| crystal | space group | theory | hole mass (harmonic mean over directions) [m_e] |
|---|---|---|---|
| PbCd3S2Te2 | P3m1 | TASK | 0.413 |